vdW-DF2 gives tetragonal ZnNiN [P4/mmm] (remark: doubtful: the average over energy may be far from the value at the Fermi level itself, and can even change the other way) a mean density of states in a window of roughly ±0.2 eV centred on E_F of 0.861 states/eV per atom.

SCAN gives cubic Sc2Pt6B [Fm-3m] a mean density of states in a window of roughly ±0.2 eV centred on E_F of 0.668 states/eV per atom.

PBEsol predicts that monoclinic RuCo2Ni [Cm] (shear strain of +0.75% between the [100] and [010] directions) has a mean density of states in a window of roughly ±0.2 eV centred on E_F of 1.466 states/eV per atom, an avg. Fermi velocity v_F of 2.412 10⁵ m/s, a spin polarization around the Fermi energy of -7.22 %, a largest atomic spin magnetic moment of 1.275 Bohr magnetons, an elastic strain energy of 0.203 meV per atom and a shearing stress of 0.788 GPa.

HSE06 gives tetragonal Gd3NiAg2 [P4/mmm] a mean density of states in a window of roughly ±0.2 eV centred on E_F of 0.631 states/eV per atom, a spin polarization around the Fermi energy of 1.87 % and a largest atomic spin magnetic moment of 7.404 Bohr magnetons.

TASK predicts that rhombohedral silver indium ditelluride [R3m] has a mean density of states in a window of roughly ±0.2 eV centred on E_F of 0.097 states/eV per atom.

r²SCAN+rVV10 gives monoclinic TiTaSe4 [C2/m] a mean density of states in a window of roughly ±0.2 eV centred on E_F of 0.421 states/eV per atom.

HISS gives zinc-blende copper monoxide (-1.2% axial strain in the [110] direction) (remark: doubtful: the cells may differ in a second way, such as a distortion that only some of them made, so their differences needn't come from the stated change) a mean density of states in a window of roughly ±0.2 eV centred on E_F of 0.450 states/eV per atom, an avg. Fermi velocity v_F of 4.493 10⁵ m/s, an elastic strain energy of -18.28 meV per atom and a uniaxial stress (tension positive) of 13.92 GPa.

r²SCAN+D3(BJ) gives the (100) monoclinic Ba2Mg6In surface [C2/m] (d_slab = 15.9 Å) (remark: doubtful) a mean density of states in a window of roughly ±0.2 eV centred on E_F of 0.552 states/eV per atom.

r2SCAN predicts that orthorhombic W2Mo3Ni [Pmmm] has a mean density of states in a window of roughly ±0.2 eV centred on E_F of 0.992 states/eV per atom.

PBEsol+SOC predicts that Hf2OS [P63/mmc] (on the lattice of Hf2CS) has a mean density of states in a window of roughly ±0.2 eV centred on E_F of 0.815 states/eV per atom.

HSE06 gives trigonal TiNi2Al3 [P-3m1] a mean density of states in a window of roughly ±0.2 eV centred on E_F of 0.392 states/eV per atom.

SOGGA gives PdNiInSn [P4mm] (-1.2% uniaxial strain along [001]) a mean density of states in a window of roughly ±0.2 eV centred on E_F of 0.368 states/eV per atom, an avg. Fermi velocity v_F of 6.632 10⁵ m/s, an elastic strain energy of 1.431 meV per atom and a uniaxial stress (tension positive) of -2.048 GPa.

PBEsol predicts that orthorhombic Ni2Cu3 [Immm] (+1% isotropic strain within the (100) plane) has a mean density of states in a window of roughly ±0.2 eV centred on E_F of 1.002 states/eV per atom, a largest atomic spin magnetic moment of 0.110 Bohr magnetons, an elastic strain energy of 2.362 meV per atom and an avg. in-plane stress (+ = tension) of 3.405 GPa.

HSE06 gives LaPdP [P-6m2] a mean density of states in a window of roughly ±0.2 eV centred on E_F of 0.221 states/eV per atom and an avg. Fermi velocity v_F of 3.466 10⁵ m/s.

r2SCAN predicts that orthorhombic Zr4AgCu [Cmmm] has a mean density of states in a window of roughly ±0.2 eV centred on E_F of 0.598 states/eV per atom, an orientationally averaged unscreened plasma frequency of 3.718 eV and a mean ρ_0 × λ over crystal directions of 17.07 10⁻¹⁶ Ω m².

vdW-DF3-opt2 gives tetragonal TiNi5Al4 [P4/mmm] (cell parameters taken from ScNi5Al4) a mean density of states in a window of roughly ±0.2 eV centred on E_F of 0.681 states/eV per atom.

r²SCAN+D3(BJ)-ATM predicts that monoclinic V3SnGe5 [C2] has a mean density of states in a window of roughly ±0.2 eV centred on E_F of 0.594 states/eV per atom.

r2SCAN predicts that NbV2 [Fd-3m] has a mean density of states in a window of roughly ±0.2 eV centred on E_F of 1.513 states/eV per atom, an orientationally averaged unscreened plasma frequency of 3.201 eV and a mean ρ_0 × λ over crystal directions of 9.347 10⁻¹⁶ Ω m².

WC gives monoclinic ordered MoSi0.5Ge1.5 [C2] a mean density of states in a window of roughly ±0.2 eV centred on E_F of 0.228 states/eV per atom.

r2SCAN predicts that orthorhombic CSi4 [Imm2] ((001)-plane biaxial strain: +4.5%, cell clamped out of plane) (remark: doubtful: the k-mesh, or the interpolation on it, may be too coarse) has a mean density of states in a window of roughly ±0.2 eV centred on E_F of 0.032 states/eV per atom.

optB88-vdW gives the (10-10) surface of PtAgBi2 [P-3m1] (11.5 Å film) a mean density of states in a window of roughly ±0.2 eV centred on E_F of 0.441 states/eV per atom.